Calculated properties

compound; symmetry; functional; hull distance [meV per atom]; electronic density of states at the Fermi level N(E_F) [per eV per atom]; Sommerfeld constant without mass enhancement [mJ/(mol K²)]; mass per unit volume [g/cm^3]
orthorhombic HoRuSi; Pnma; r2SCAN meta-GGA; 0.0; 0.74; 5.25; 9.28